DFT results

## Ba3Sc2O6 in I4/mmm
G₀W₀@r2SCAN, before the exciton results
computed QP gap E_g (G₀W₀, no e–h interaction): 3.80 eV